alpha-Cr | rVV10 | spin magnetic moment of Cr 0.75 μB [measured: ordered moment = 0.4 μB (bcc, for Cr, approximate value)]
BaCu₂Zn₃ (P6/mmm, hexagonal) | r2SCAN meta-GGA | density of states at the Fermi level 0.50 per eV per atom
Ca2CrPt7P3 (I-4m2) | r2SCAN meta-GGA | compression modulus 165 GPa
LaCrO₃ (Pnma, orthorhombic), at 600 K | r²SCAN+U | median mean free path of heat-carrying phonons 22 nm | median group velocity of heat-carrying phonons 3.3 km/s | median relaxation time τ of the heat carriers 6.0 ps
SrIrP (P2₁3, cubic), holes | r²SCAN with spin–orbit coupling (remark: The undoped crystal's own electrons and holes change the coefficient by 10 μV/K or more up to 10²¹ per cm³ at 300 K, up to 10²¹ at 600 K and up to 10²¹ at 900 K, and the second set's often at heavier doping and lower temperature too. Those values hang on the overlap, and on giving electrons and holes the same relaxation time. r2SCAN can close a real gap. HSE06 gives these bands no gap) | Seebeck coefficient at 900 K and a carrier concentration of 1e+18 cm⁻³ 9 uV/K | Seebeck coefficient at 900 K and a carrier concentration of 1e+19 cm⁻³ 9 uV/K | Seebeck coefficient at 900 K and a carrier concentration of 1e+20 cm⁻³ 9 uV/K | Seebeck coefficient at 900 K and a carrier concentration of 1e+21 cm⁻³ 12 uV/K
ordered HfS₁.₅Se₀.₅ (Pm, monoclinic), sheet, 2 layers | HSE06+D3 | calculated band-gap energy 1.65 eV
Li₅MoO₅ (C2/m, monoclinic) | r2SCAN meta-GGA | volumetric mass density 3.39 g/cm^3 | decomposition energy ΔEd (compound minus competing phases) 23 meV atom⁻¹ | E_coh per atom 4.69 eV atom⁻¹ | DOS at EF 0.08 per eV per atom
cubic ZnS, S vacancy paired with an Al dopant on a Zn site (V_S–Al_Zn) | HSE06 hybrid DFT (remark: shallow levels aren't counted) | most positive stable net charge 3 e | most negative thermodynamically stable charge state -1 e
NbPt (P2/m) | r2SCAN meta-GGA | minimum distance from Nb to its nearest neighbors 2.796 angstrom | maximum first-shell Nb–neighbour separation r_max 2.998 angstrom
Cs₂TlAlCl₆ (Fm-3m, cubic), on the lattice of Cs2TlRhCl6 | r2SCAN meta-GGA | average nearest-neighbor distance ⟨dNN⟩ 2.686 angstrom | mean bond length between the Al site and its 6 nearest neighbours 2.325 angstrom
Ba₄SiBr₄ (C2/m, monoclinic) | r²SCAN, without spin-orbit coupling, over all directions | CBM effective mass 0.64 m0
Rb2Y2TiSe6 (C2/m) | r²SCAN+rVV10 | calculated direct band gap 1.18 eV
Mg3TeO6 (R3), Cl on O's site, site 9b at 0.05 0.37 0.28, in the growth that favours it most | r²SCAN with HSE06 band edges | defect formation enthalpy with the Fermi energy at midgap 2.24 eV
EuAgSeF (P4/nmm, tetragonal) | r2SCAN meta-GGA | orbital-resolved DOS at EF for Ag 4d (eV⁻¹ per Ag atom) 0.001 | orbital-resolved DOS at EF for Eu 5d (eV⁻¹ per Eu atom) 0.004 | orbital-resolved DOS at EF for Eu 4f (eV⁻¹ per Eu atom) 0.93 | orbital-resolved DOS at EF for Se 4p (eV⁻¹ per Se atom) 0.008 | orbital-resolved DOS at EF for F 2p (eV⁻¹ per F atom) 0.004
C54 TiSi₂, -3.6% biaxial strain in the (001) plane, other dimensions held | r2SCAN meta-GGA | lowest zone-center optical phonon frequency (negative if imaginary) 205.6 cm-1
Ba2Ga2Ge2As (C2/m) | r2SCAN meta-GGA | EFG Vzz (Ba) 9.66 ×10²¹ V/m² | quadrupole asymmetry parameter for barium 0.41 | absolute value of the nuclear quadrupole coupling constant of barium 55.1 MHz | highest-frequency Ba NQR line 28.3 MHz | EFG Vzz (Ga) -3.86 ×10²¹ V/m² | quadrupole asymmetry parameter for gallium 0.30
BaCa2(AsO4)2 (R-3), electrons | HSE06 with spin–orbit coupling | max. power factor/τ (T = 300 K) 2.7 ×10¹⁰ W/(m K² s) | max. power factor/τ (T = 600 K) 7.5 ×10¹⁰ W/(m K² s) | max. power factor/τ (T = 900 K) 13 ×10¹⁰ W/(m K² s)
Ag₆Cd₃Sb₄Se₉S₃ (R3, rhombohedral), temperature: 300 | Boltzmann equation in PET-MAD, on a structure that the potential relaxed and DFT didn't | mean ratio of phonon linewidth to phonon frequency at 300 K from the Boltzmann equation with MLIP force constants 11.48 %
SrMgAg₅ (I-4m2, tetragonal), -0.75% uniaxial strain along [001] | r2SCAN meta-GGA | avg. transverse strain εT 0.196 %
SbB₃O₆ (Pa-3, cubic) | r2SCAN meta-GGA | volume 18.1 Å^3/atom
RhIrPt (P3m1, trigonal) | r2SCAN meta-GGA | D(EF) with spin-orbit interaction 1.26 per eV per atom | cohesive energy per atom with spin-orbit coupling (SOC) 5.59 eV atom⁻¹
Li₂Nb₂OsIrGa₂ (P-4m2, tetragonal) | r2SCAN meta-GGA | occupation n_4d per Nb atom 4.3 | barycentre of the filled part of the Nb 4d band referenced to the Fermi energy -2.11 eV | occupation n_5d per Os atom 7.0 | barycentre of the filled part of the Os 5d band referenced to the Fermi energy -2.39 eV | occupation n_5d per Ir atom 7.9 | barycentre of the filled part of the Ir 5d band referenced to the Fermi energy -2.97 eV
SrPdAl₄ (Pmma, orthorhombic) | r2SCAN meta-GGA | modulus of rigidity 39.7 GPa | elastic modulus (E) 96.3 GPa | Poisson's coefficient ν 0.21 | volumetric mass density 4.15 g/cm^3 | K 48.3 GPa | universal anisotropy factor AU 1.4
CuHg₂AlSe₄ (I-4, tetragonal), Li dopant on a Hg site (Li_Hg), site 2c at 0 0.5 0.25 | HSE06 hybrid DFT | (0/-) defect level above the top of the valence band 0.02 eV | (0/-) defect level below the bottom of the conduction band 0.85 eV
IrIn2 (I4/mcm) | DFT (PBEsol) | polycrystalline shear modulus in the Voigt-Reuss-Hill approximation 45.62 GPa | E_Hill 120.9 GPa | elastic modulus C11 160.9 GPa | elastic modulus C12 115.1 GPa | elastic modulus C13 74.25 GPa | elastic modulus C33 191.7 GPa
RaSrGe (Pnma, orthorhombic) | r²SCAN, harmonic | lowest zone-centre optical mode frequency calculated with r2SCAN (negative if imaginary) 35 cm-1 | highest Γ-point phonon frequency without LO-TO splitting (r2SCAN) 133 cm-1 | lowest r2SCAN phonon frequency at zone-boundary points q = G/2 (negative if imaginary) 24 cm-1 | wavenumber of the largest imaginary mode at the r²SCAN level (written as negative, 0 if absent) 0 cm-1 | max. phonon freq. (r2SCAN) 148 cm-1 | mean vibrational frequency from the r²SCAN functional 84 cm-1
orthorhombic Pd₃S(001)/A15 Nb₃Te(110) interface | r²SCAN+rVV10 | ideal work of separation (W_sep) 5.12 J m⁻² | minimum interfacial distance 2.50 angstrom
TbTi2Ga4 (I4/mmm) | r2SCAN meta-GGA | volume 17.7 Å^3/atom
C6H6N2O (P21/c) | r²SCAN+rVV10 | density of states effective mass for electrons 9.1 m0 | Nc at 300 K 6.9e+20 cm⁻³ | energy separation to the next conduction band 0.00 eV | hole mass 8.3 m0 | density of states effective mass of holes 8.8 m0 | effective valence band density of states (300 K) 6.5e+20 cm⁻³
Zr₂FeCo₆ (C2/m, monoclinic) | r2SCAN meta-GGA | volumetric mass density 8.26 g/cm^3
CeEuCo₄Si₄ (P4/mmm, tetragonal) | r2SCAN meta-GGA | average atomic basin volume of cerium from Bader analysis 18.5 Å3 | average atomic basin volume of europium from Bader analysis 17.3 Å3 | average atomic basin volume of cobalt from Bader analysis 13.9 Å3 | average atomic basin volume of silicon from Bader analysis 15.5 Å3
Li3SbO4 (C2/m) | DD-RSH-CAM | calculated band-gap energy 6.09 eV